{"compound": "RbAu(SO4)2", "space_group": "P-1", "system": "at 300 K", "method": "r2SCAN", "lattice thermal conductivity within one 100 nm grain (b) [W/(m K)]": 0.60, "lattice thermal conductivity within one 100 nm grain (c) [W/(m K)]": 0.80}
{"compound": "Rb3AgCu2Cl8", "space_group": "C2/m", "method": "r2SCAN+U+rVV10", "field gradient Vzz (Ag) [×10²¹ V/m²]": -4.76, "field gradient's asymmetry (Ag)": 0.41, "field gradient Vzz (Cu) [×10²¹ V/m²]": -13.5, "field gradient's asymmetry (Cu)": 0.50, "quadrupole coupling size (Cu) [MHz]": 72.1, "highest NQR line (Cu) [MHz]": 37.5}
{"compound": "LaAgTe2", "space_group": "P21/c", "method": "r2SCAN+rVV10", "elastic constant (C11) [GPa]": 52.6, "elastic constant (C12) [GPa]": 33.4, "elastic constant (C13) [GPa]": 37.2, "elastic constant (C22) [GPa]": 90.6, "elastic constant (C23) [GPa]": 38.8, "elastic constant (C33) [GPa]": 83.9}
{"compound": "Ti6IrCu", "space_group": "P4mm", "method": "r2SCAN", "volume [Å³ per atom]": 15.9}
{"compound": "Nb9WO25", "space_group": "P4/n", "method": "r2SCAN+U", "nearest neighbours (W–O) [Å]": 1.78, "nearest neighbours (Nb–O) [Å]": 1.81}
{"compound": "La2Ag3ZnAl4", "space_group": "P-4m2", "method": "r2SCAN", "shear modulus [GPa]": 38.8, "Young's modulus [GPa]": 101, "Poisson ratio": 0.29, "density [g/cm³]": 6.11, "hydrostatic bulk modulus [GPa]": 81.5, "universal anisotropy index": 0.54}
{"compound": "SrYAuTe3", "space_group": "Pnma", "method": "r2SCAN+rVV10", "volume [Å³ per atom]": 30.2}
{"compound": "NiCr2GeO6", "space_group": "R3", "method": "r2SCAN+U", "magnetic moment [μB per atom]": 0.00}
{"compound": "rhodium sulphate", "space_group": "R-3", "system": "mobile electrons", "method": "HSE06 + SOC", "remark": "The electrons are so heavy that they may hop rather than move in bands, which the calculation assumes", "Seebeck coefficient at 900 K (doping 1e+18 per cm³) [μV/K]": -816, "Seebeck coefficient at 900 K (doping 1e+19 per cm³) [μV/K]": -618, "Seebeck coefficient at 900 K (doping 1e+20 per cm³) [μV/K]": -419, "Seebeck coefficient at 900 K (doping 1e+21 per cm³) [μV/K]": -219}
{"compound": "K2LiUBr6", "space_group": "Fm-3m", "method": "r2SCAN+U", "formation energy [eV per atom]": -1.82}
{"compound": "ordered YTa0.5Nb0.5Ge", "space_group": "P-4m2", "method": "r2SCAN", "field gradient Vzz (Nb) [×10²¹ V/m²]": 1.99, "field gradient's asymmetry (Nb)": 0.00, "quadrupole coupling size (Nb) [MHz]": 15.4, "highest NQR line (Nb) [MHz]": 2.57, "field gradient Vzz (Ge) [×10²¹ V/m²]": 0.30, "field gradient's asymmetry (Ge)": 0.43}
{"compound": "double perovskite strontium aluminum niobate", "system": "Se_Al center, 1 in 4", "method": "LDA", "remark": "doubtful: it includes the strain energy of another functional's geometry", "substitution energy [eV]": 10.90}
{"compound": "Zr2S", "space_group": "Pnnm", "method": "PBEsol", "root mean square Fermi speed [×10⁶ m/s]": 0.20, "coupling weighted logarithmic mean phonon energy [meV]": 19, "coupling weighted root mean square phonon energy [meV]": 22, "lambda times mean square phonon energy [meV²]": 200, "phonon energy below which half of lambda lies [meV]": 19, "highest phonon energy [meV]": 43}
{"compound": "CaMgGa", "space_group": "Pnma", "method": "r2SCAN", "formation energy [eV per atom]": -0.39}
{"compound": "MnRh5", "space_group": "Cmmm", "method": "r2SCAN", "elastic constant (C44) [GPa]": 162, "elastic constant (C55) [GPa]": 170, "elastic constant (C66) [GPa]": 161}
{"compound": "Pd8Al2Sn", "space_group": "Immm", "method": "r2SCAN", "mean Bader charge (Pd) [e]": -0.58, "mean Bader charge (Al) [e]": 1.87, "mean Bader charge (Sn) [e]": 0.87}
{"compound": "RhTeCl", "space_group": "C2/m", "method": "HSE06", "electronic permittivity": 8.60, "refractive index": 2.93, "birefringence": 0.762, "reflectance below the gap": 0.241, "electronic polarisability [Å³ per formula unit]": 11.9}
{"compound": "Ti3Rh5", "space_group": "Pbam", "method": "r2SCAN", "density [g/cm³]": 9.52, "energy above competing phases [meV/atom]": -45, "cohesive energy [eV/atom]": 5.99, "states at Fermi level [per eV per atom]": 0.49}
{"compound": "HfSiO4", "space_group": "I41/amd", "system": "Si on Hf's site next to a vacancy of Hf", "method": "r2SCAN", "remark": "Si_Hf–v_Hf(-4) may not be converged", "transition level above valence band (-2/-4) [eV]": 1.01}
{"compound": "BiAuSeS", "space_group": "R3m", "method": "HSE06", "theoretical band gap [eV]": 1.34}
{"compound": "Cs3Ac2ScS6", "space_group": "C2/m", "method": "r2SCAN+rVV10", "formation energy [eV per atom]": -2.09}
{"compound": "NaAgHfCl6", "space_group": "P-31c", "method": "r2SCAN+rVV10", "electron density of states mass [m_e]": 11, "effective density of conduction states at 300 K [per cm³]": 9.4e+20, "distance to the next conduction band [eV]": 0.00, "hole mass [m_e]": 15, "hole density of states mass [m_e]": 20, "effective density of valence states at 300 K [per cm³]": 2.2e+21}
{"compound": "Ti3AlC4", "space_group": "Pm-3m", "method": "r2SCAN", "bulk modulus [GPa]": 246}
{"compound": "La2Pd4InSn", "space_group": "P-3m1", "method": "r2SCAN", "absorption of a small sphere in water (400 to 700 nm) [μm²/μm³]": 24, "absorption of a small sphere in water (700 to 1350 nm) [μm²/μm³]": 6.5}
{"compound": "Au5ZnSn", "space_group": "P4/mmm", "method": "r2SCAN", "reflectance (450 nm) [%]": 68, "reflectance (550 nm) [%]": 78, "reflectance (633 nm) [%]": 80, "reflectance (650 nm) [%]": 80}
{"compound": "CrV(PO4)2F2", "space_group": "P-1", "method": "HSE06", "sizes of the largest moments within atomic spheres (Cr) [μB]": 2.44}
{"compound": "Sc2Pt2In", "space_group": "P4/mbm", "method": "r2SCAN", "electrons per atom (filled shells, Sc 3d)": 1.8, "band centre from the Fermi level (filled shells, Sc 3d) [eV]": -2.62, "electrons per atom (filled shells, Pt 5d)": 9.0, "band centre from the Fermi level (filled shells, Pt 5d) [eV]": -3.55, "electrons per atom (filled shells, In 5s)": 1.2, "band centre from the Fermi level (filled shells, In 5s) [eV]": -5.87}
{"compound": "BaCaAuN", "space_group": "Cmcm", "method": "r2SCAN", "quadrupole coupling size (Ca) [MHz]": 4.17, "highest NQR line (Ca) [MHz]": 0.816, "field gradient Vzz (N) [×10²¹ V/m²]": -0.91, "field gradient's asymmetry (N)": 0.23, "quadrupole coupling size (N) [MHz]": 0.448, "highest NQR line (N) [MHz]": 0.362}
{"compound": "Ba3AlO4F (1 0 0)", "space_group": "Pnma", "system": "terminated by O (out of OF), with F (out of OF), 2 Ba, Al, 2 O, Ba, O, O, Ba, 2 O, Al, 2 Ba, OF, OF and 2 Ba beneath", "method": "r2SCAN", "outer atoms move out from slab middle (O) [Å]": -0.24}
{"compound": "Cs2CoPdO4", "space_group": "C2/m", "method": "r2SCAN+U+rVV10", "electron density of states mass [m_e]": 14, "effective density of conduction states at 300 K [per cm³]": 1.3e+21, "distance to the next conduction band of its spin [eV]": 0.73, "hole mass [m_e]": 3.4, "hole density of states mass [m_e]": 14, "effective density of valence states at 300 K [per cm³]": 1.4e+21}
{"compound": "CrMnAs2", "space_group": "P-3m1", "method": "r2SCAN", "electrons per atom (filled shells, As 4p)": 3.9, "band centre from the Fermi level (filled shells, As 4p) [eV]": -3.48}
{"compound": "Lu2WO6", "space_group": "P212121", "method": "r2SCAN", "elastic constant (C11) [GPa]": 269, "elastic constant (C12) [GPa]": 114, "elastic constant (C13) [GPa]": 113, "elastic constant (C22) [GPa]": 262, "elastic constant (C23) [GPa]": 103, "elastic constant (C33) [GPa]": 243}